DFT results

Formula & Space group & Case & Functional & Volumetric strain [%] \\
\hline
Ta3FeCo7Sn & R3m & at 12 GPa & GGA-PBEsol & -4.437 \\
ordered TiPtNiIn$_{0.5}$Al$_{0.5}$ & P$\bar{4}$m2, no. 115 & at 3 GPa & r²SCAN & -1.592 \\
ordered Mg$_{0.5}$Zn$_{0.5}$O & P4/nmm, no. 129 & at 8 GPa & r²SCAN & -3.969 \\
Cu$_{2}$Ti$_{3}$ & I4/mmm, no. 139 & at 4 GPa & r²SCAN & -2.791 \\